formula  symmetry  system  functional  remark  result
AlInCu2S4  I-42m  under uniaxial strain of -3% in the [001] direction  HSE06  -  lowest optical phonon at the zone centre (negative if imaginary) 74.28 cm⁻¹
CdNi2La2  Cmmm  -  r2SCAN  -  density 7.32 g/cm³; energy above competing phases -13 meV/atom; cohesive energy 3.99 eV/atom; states at Fermi level 0.72 per eV per atom
layered double perovskite MnBi2Cs4Cl12  -  -  r²SCAN+U+rVV10  -  sizes of spin moments (with spin-orbit coupling, Mn) 4.45 μB
Sn2TeSe6  C2/m  interstitial Sn, in the growth that favours it most  r²SCAN+rVV10 with HSE06 band edges  -  formation energy with Fermi level at valence band top (charge +2) 0.29 eV; formation energy with Fermi level at valence band top (charge +1) 0.85 eV; formation energy with Fermi level at valence band top (charge 0) 1.44 eV
Nb2AlB6  P6/mmm  -  r2SCAN  -  electrons per atom (filled shells, Nb 4d) 4.1; band centre from the Fermi level (filled shells, Nb 4d) -4.19 eV; electrons per atom (filled shells, Al 3p) 1.4; band centre from the Fermi level (filled shells, Al 3p) -8.79 eV; electrons per atom (filled shells, B 2p) 2.6; band centre from the Fermi level (filled shells, B 2p) -5.96 eV
Al3Zn9Mo2  P-3m1  neutral antisite aluminum on the molybdenum sublattice, 42-atom supercell  HISS  -  density of states within about 0.4 eV of the Fermi level 0.174 states/eV per atom
amorphous Si82Al10Ba8 oxynitride with 69% N  -  -  r²SCAN+rVV10  a learned potential made the glass  harmonic heat capacity (500 K) 0.822 J/(g K); harmonic heat capacity (600 K) 0.878 J/(g K)
ZrRb2ClI5  I4mm  -  r2SCAN  doubtful  mean electron effective mass 1.24 electron masses
CdKSb  P4/nmm  manganese substitutional on cadmium  r²SCAN+rVV10 with HSE06 band edges  -  unpaired electrons (charge 0) 5
Hf2BSe  R-3m  -  r2SCAN  metallic, and in good metals electrons carry most of the heat  bulk over shear modulus 1.37; longitudinal sound speed 5.04 km/s; transverse sound speed 3.06 km/s; mean sound speed 3.39 km/s; Debye temperature 392 K; minimum lattice thermal conductivity 0.94 W/(m K)
Sr2CoHfO6  P4/mmm  -  r²SCAN+U  -  states at the Fermi level per eV per atom of its element (Sr 4d) 0.001; states at the Fermi level per eV per atom of its element (Co 3d) 0.15; states at the Fermi level per eV per atom of its element (Hf 5d) 0.013; states at the Fermi level per eV per atom of its element (O 2p) 0.092
RhMgY  Pnma  -  r2SCAN  -  superconducting temperature at other mu star (0.10) 0.00 K; superconducting temperature at other mu star (0.16) 0.00 K
Al3Co4Ge  Pmmm  -  r2SCAN  metallic, and in good metals electrons carry most of the heat  bulk over shear modulus 1.63; longitudinal sound speed 6.94 km/s; transverse sound speed 4.03 km/s; mean sound speed 4.47 km/s; Debye temperature 590 K; minimum lattice thermal conductivity 1.6 W/(m K)
Mn2TiGe  Fm-3m  -  r²SCAN+rVV10  -  net magnetic moment 1.18 μB per atom
Ca3N2  C2/m  -  r2SCAN  -  rms displacement along one axis at 0 K (Ca) 0.051 Å; rms displacement along one axis at 0 K (N) 0.064 Å
ScCuBaTe2Se  Cmcm  -  r²SCAN+rVV10 and r²SCAN  -  electron Frohlich coupling 1.03; electron polaron binding 24 meV; electron polaron mass 0.61 m_e; hole Frohlich coupling 0.929; hole polaron binding 22 meV; hole polaron mass 0.44 m_e
TaZr3Ca4N8  R-3m  -  r2SCAN  -  permittivity at 633 nm (ε1) 5.9; permittivity at 633 nm (ε2) 0.18
substitutional Te at the SiO2/Si(001) interface, Si site, graded interface model  -  1.69 × 10¹⁴ atoms per square centimeter  HSE06  another sort of site lies lower; a lone dopant may differ; an idealized interface; this method failed its lab check  segregation energy (from the interior of Si) -0.88 eV; potential step from the dopant (rise of SiO2's bands against Si's) -0.11 eV
MnZn2O3  Cc  Se substituting for O (site 1 of 3), 1 in 18  WC  doubtful: it includes the strain energy of another functional's geometry  substitution energy 2.79 eV
Pt6RhRu2  C2/m  -  r2SCAN  -  interband ε2 (3 eV) 14; interband ε2 (5 eV) 4.7
Ca3Au9Ga2  Pnnm  -  r2SCAN  -  mean Bader charge (Ca) 1.49 e; mean Bader charge (Au) -0.61 e; mean Bader charge (Ga) 0.51 e
CdPb5S6  C2/m  -  PET-OMAD-S (machine-learned potential)  -  lowest optical phonon at the zone centre (negative if imaginary) 44.23 cm⁻¹
Ni6Ge2Si  P-62m  -  r2SCAN  -  formation energy -0.36 eV per atom
NpCdSr2O6  P21/c  -  r2SCAN  -  sizes of spin moments (with spin-orbit coupling, Np) 0.95 μB